Calculated properties

Within r²SCAN+rVV10, Tl₄HgBr₆ [P4/mnc, tetragonal] is found to have a stiffness coefficient c11 of 32.7 GPa, a stiffness coefficient c12 of 15.5 GPa, a stiffness coefficient c13 of 18.1 GPa, a stiffness coefficient c33 of 33.1 GPa, a stiffness coefficient c44 of 13.1 GPa and a stiffness coefficient c66 of 12.4 GPa. Within r²SCAN, the (100) surface plane of TiNbN₂ [P4/mmm, tetragonal] (half a layer of NbN termination above TiN) is found to have an E_surf of 1.92 J m⁻². Within r²SCAN+rVV10, C7H4CuNS2 [I-4] is found to have a c-axis hole effective mass of 41 m₀. ZrCo₂Sb₂ [P-3m1, trigonal] (external pressure of 6 GPa) was studied in r²SCAN, where its dilatation ΔV/V equals -4.298 %.